Computed values

compound	space group	functional	result
InTlGeCl3I3	R3m	PBE	cell volume (hexagonal axes, 27 atoms) 996.3 Å³
alpha-zirconium monosilicide	-	PBEsol	cell volume (Z = 4) 138.5 Å³
K2ZnSnTe4	I-42m	r2SCAN+rVV10	cell volume 521.0 Å³; number of formula units Z 2
Ir4FeSr2Ge3	P-4m2	r²SCAN	cell volume (Z = 1) 186.2 Å³
In2Y2B3N7	Imm2	PET-OMat-S (machine-learned potential)	cell volume (28 atoms) 320.4 Å³
Sc2LuLaO6	R32	MACE-MPA-0 (machine-learned potential)	cell volume (hexagonal axes) 388.6 Å³; number of atoms in the cell 30
MnGe2I6	P-31m	r2SCAN+rVV10	cell volume (9 atoms) 313.9 Å³; volume per atom 34.88 Å³
magnesium ditantalate	Cmmm	PBEsol	cell volume 413.1 Å³; number of atoms in the cell 36
PbZn2N2	P2/m	r²SCAN	cell volume 74.50 Å³; number of atoms in the cell 5; volume per atom 14.90 Å³
InGa2As3	P3m1	vdW-DF-C09	cell volume 151.1 Å³; number of atoms in the cell 6; volume per atom 25.18 Å³
SnTi3	Pm-3m	PET-OMat-S (machine-learned potential)	cell volume 71.94 Å³; number of atoms in the cell 4
PbCuDy	F-43m	MS-B86bl	cell volume (Z = 4) 282.8 Å³
fluorite-type nickel disilicide	-	PBE	cell volume 161.8 Å³; number of formula units Z 4; volume per atom 13.49 Å³
Ni8Co	I4/mmm	r²SCAN	cell volume (18 atoms) 189.4 Å³
CdYGe	P63/mmc	r²SCAN	cell volume (Z = 2) 133.0 Å³; volume per atom 22.17 Å³
Mn2Cu3AgF12	Cmmm	PBE+U	cell volume (36 atoms) 464.0 Å³